Ti$_{5}$Ir (space group P4/mmm)
functional: HSE06
calculated band gap: 0.00 eV

K$_{2}$YAcTe$_{4}$ (space group P2/m)
functional: r²SCAN shifted to the HSE06 gap + SOC
calculated absorption threshold measured from the band-gap energy: 0.59 eV
E$_{onset}$ (direct absorption, α = 10/μm): 2.79 eV
direct absorption coefficient at 589 nm: 0.015 per μm
theoretical maximum power conversion efficiency of a 0.5 μm thick solar cell from direct absorption: 9.7 %

Pd2Si2Tm (space group I4/mmm, No. 139)
functional: r2SCAN
zz component of the Pd electric-field-gradient tensor in its principal axis system: 1.18 ×10²¹ V/m²
η of the EFG at Pd: 0.00
magnitude of the Pd quadrupole coupling constant: 18.8 MHz
Pd NQR frequency ν$_{NQR}$ (highest line): 5.65 MHz
zz component of the Si electric-field-gradient tensor in its principal axis system: 0.27 ×10²¹ V/m²
η of the EFG at Si: 0.00

K3LiCe2S6 (space group C2/m)
functional: r²SCAN+rVV10
distance to the convex hull: 15 meV per atom
crystal binding energy relative to isolated atoms: 4.45 eV per atom
ρ: 3.20 g/cm^3

Ti4AuAlN2 (space group P-6m2)
functional: r2SCAN
abs. cross section per particle volume (small sphere in water, 400–700 nm): 15 μm²/μm³
abs. cross section per particle volume (small sphere in water, 700–1350 nm): 4.5 μm²/μm³

AuCu3In (space group Imma), (001) surface, 12.7 Å film
functional: GAM
DOS within ~0.2 eV of E$_{F}$: 0.276 states/eV per atom

Ba2PdAl2 (space group R-3m)
functional: r2SCAN
density of electronic states at ε$_{F}$: 0.64 per eV per atom

Gd$_{5}$Y$_{11}$O$_{24}$ (space group P1)
functional: r2SCAN
magnetic moment per atom: 0.17 Bohr magnetons per atom

SmPtGe$_{2}$ (space group Immm)
functional: r2SCAN
imaginary part of the dielectric constant due to interband transitions at 3 eV: 16
imaginary part of the dielectric constant due to interband transitions at 5 eV: 9.8

HgGeSe (space group P3m1), electron transport
functional: r²SCAN + SOC
remark: The undoped crystal's own electrons and holes change the coefficient by 10 μV/K or more up to 10¹⁹ per cm³ at 300 K, up to 10¹⁹ at 600 K and up to 10²⁰ at 900 K, and the second set's often at heavier doping and lower temperature too. Those values hang on the gap, and on giving electrons and holes the same relaxation time. r2SCAN usually makes a gap too narrow. HSE06 gives these bands a gap of 0.20 eV
Seebeck coefficient at 900 K and a carrier concentration of 1e+18 cm⁻³: -51 μV/K
Seebeck coefficient at 900 K and a carrier concentration of 1e+19 cm⁻³: -72 μV/K
Seebeck coefficient at 900 K and a carrier concentration of 1e+20 cm⁻³: -161 μV/K
Seebeck coefficient at 900 K and a carrier concentration of 1e+21 cm⁻³: -88 μV/K

SrLa$_{2}$O$_{4}$ (space group Pnma), T = 300 K
functional: r2SCAN
cubic-to-harmonic force ratio in percent at classical thermal displacements: 15
four-phonon scattering as a percentage of all scattering of heat-carrying phonons: 13
off-diagonal contribution to lattice thermal conductivity in percent: 31

LiBaSb (space group P63/mmc)
functional: r2SCAN
heat of formation: -1.15 eV per atom